First-principles data

## double perovskite Ca₂NiWO₆
r2SCAN results
magnetic moment: 0.00 μB/formula unit

## orthorhombic KMnS₂ (space group No. 62)
r2SCAN results
magnetic moment: 0.00 μB per formula unit

## tetragonal Ni₃BiN (space group No. 139)
r²SCAN+rVV10 results
magnetic moment per formula unit: 0.00 μB

## tetragonal NiPt₅In₂ (space group No. 139)
r2SCAN results
total spin moment: 1.27 μB per formula unit

## orthorhombic ScCo₂Ga₃ (space group No. 63)
r2SCAN results
total magnetic moment per formula unit: 0.00 μB

## hexagonal MoTe (space group No. 176)
LDA results
magnetic moment: 0.00 μB/formula unit

## tetragonal ScPS (space group No. 129)
r2SCAN results
magnetic moment per formula unit: 0.00 μB

## orthorhombic FeRuO₃F₂ (space group No. 38)
r2SCAN results
total spin moment: 0.00 μB per formula unit

## Pd6CuPb (space group P4/mmm)
r2SCAN results
magnetic moment: 0.00 μB per formula unit

## orthorhombic Hf₃Fe₄Si₄ (space group No. 71)
PBE results
magnetic moment per formula unit: 0.00 μB

## orthorhombic Ba₂V₂Se₅ (space group No. 62)
r2SCAN results
remark: the magnetic order is undecided
net magnetic moment: 0.00 μB per formula unit

## hexagonal CoCu (space group No. 187)
PBEsol results
total magnetic moment: 1.63 μB per formula unit

## tetragonal MnPd₆Ni₅ (space group No. 123)
PBE results
remark: another spin order may be lower
magnetic moment per formula unit: 9.55 μB

## zinc blende BP (space group No. 216)
r²SCAN+rVV10 results
net magnetisation per formula unit: 0.00 μ_B

## Cr2SnC (space group R3m)
HSE06 results
remark: another spin order may be lower
total magnetic moment: 5.98 μB/formula unit

## orthorhombic CrTaO₄ (space group No. 31)
PBEsol results
remark: another spin order may be lower
total spin moment per formula unit: 2.99 μB

## GdCu2Ge2 (space group I4/mmm)
HSE06 results
remark: other calculations of this phase find no net moment
magnetic moment per formula unit: 7.06 μB

## tetragonal NaFeI₄ (space group No. 82)
HSE06 results
total spin moment: 0.00 μB/formula unit

## trigonal Th₂N₂Te (space group No. 164)
r2SCAN results
magnetic moment per formula unit: 0.00 μB

## scheelite-type SmVO₄
PBEsol results
remark: 4f moments left out
total magnetic moment per formula unit: 0.00 μB

## orthorhombic TiTaVNbO₈ (space group No. 25)
AM05 results
remark: another spin order may be lower
net magnetic moment: 2.48 μB per formula unit

## orthorhombic LiYbBi (space group No. 62)
r²SCAN+rVV10 results
magnetic moment: 0.00 μB/formula unit

## hexagonal TaFeGe (space group No. 189)
r2SCAN results
remark: other calculations of this phase find no net moment
total spin moment per formula unit: 1.85 μB

## orthorhombic Li₂RuSnO₆ (space group No. 34)
r2SCAN results
remark: another spin order may be lower
magnetic moment per formula unit: 2.0 μB